First-principles data

Ni2Pd4CuAu (space group P4/mmm) | DFT-r2SCAN | bulk elastic modulus 177 GPa
Cs2UO4 (space group I4/mmm) | DFT-r2SCAN | bulk elastic modulus 47 GPa
ScLiSe2 (space group P-3m1) | MACE-MPA-0+D3(BJ) (machine-learned potential) | enthalpy of formation -1.7 eV per atom
MnFe3In3GaO12 (space group Cmcm) | r2SCAN+U | density 6.02 g cm⁻³ | formation energy ΔEcp relative to the most competing phases 33 meV per atom
C18H13NO4 (space group P-1) | r2SCAN+rVV10 | me* at 17° from [1−10] 4.5 m_e | me* at 18° from [111] 9.6 m_e | me* at 9° from [10−1] 22 m_e
In in place of Si at the interface of Ti5Si3(0001) on Si(111), 1.95×10¹⁴ per cm² | DFT-HSE06 (remark: another sort of site lies lower; an idealized interface; the same calculation in r2SCAN failed its lab check) | ΔφBn, doped minus clean interface 0.01 eV
NdCoGe2 (space group Cmcm) | DFT-r2SCAN | elastic modulus c11 165 GPa | elastic modulus c12 59.8 GPa | elastic modulus c13 57.7 GPa | elastic modulus c22 145 GPa | elastic modulus c23 83.5 GPa | elastic modulus c33 184 GPa
Pt3In2 (space group P63/mmc), +3.6% shear strain between [0001] and [11-20] | DFT-r2SCAN | avg. NN distance rNN 2.732 Å | shortest Pt–neighbor distance in the first coordination shell 2.701 Å | maximum distance from Pt to its first-shell neighbors 3.028 Å